{"formula": "CuHfSi2", "sg": "P4/nmm, tetragonal", "case": "under biaxial strain of +2.4% in the (001) plane", "xc": "r2SCAN meta-GGA", "minimum optical phonon frequency ω_min at the Γ point (imaginary modes negative) [cm-1]": 104.0}
{"formula": "CaMg3Al2", "sg": "C2/m", "xc": "r2SCAN meta-GGA", "plasma energy ħω_p [eV]": 4.13, "vF,rms [×10⁵ m/s]": 6.24, "ρ·λ [×10⁻¹⁶ Ω m²]": 19.2, "plasma frequency along the direction where it is lowest [eV]": 3.17, "plasma frequency along the direction where it is highest [eV]": 4.54, "product of bulk resistivity and mean free path (ρ0λ) along the optimal axis [×10⁻¹⁶ Ω m²]": 15.9}
{"formula": "BaTl4", "sg": "C2/m, monoclinic", "xc": "r2SCAN meta-GGA", "mean Bader basin volume V_Bader of Ba [Å3]": 30.4, "mean Bader basin volume V_Bader of Tl [Å3]": 32.8}
{"formula": "wolframite-type GaO4Ta", "case": "gallium 2p3/2 core state", "xc": "HSE06 hybrid DFT", "BE relative to the VBM [eV]": 1111.71}
{"formula": "ordered NbSi0.75Ge0.25S", "sg": "I-42m, tetragonal", "case": "same cell size and shape as Nb4Si3GeSe4", "xc": "rVV10", "theoretical band gap [eV]": 0.00}
{"formula": "SrP2O6", "sg": "P21/c", "observed": "SrP2O6 (amorphous): refractive index = 1.5614 (at 546 nm, metaphosphate glass)", "xc": "r²SCAN shifted to the HSE06 gap", "static refractive index n(0)": 1.57, "optical dielectric constant": 2.47, "real refractive index (589 nm)": 1.58, "birefringence in the long-wavelength limit": 0.033, "birefringence Δn at 589 nm": 0.034, "Abbe number Vd": 82}
{"formula": "Fe3Ni13", "sg": "P-6m2", "xc": "r2SCAN meta-GGA", "electronic density of states at the Fermi level N(EF) [per eV per atom]": 0.74}
{"formula": "C4H3KN2O4", "sg": "C2/c, monoclinic", "xc": "HSE06 hybrid DFT", "theoretical minimum direct energy gap [eV]": 4.12, "theoretical Eg (with SOC) [eV]": 4.08}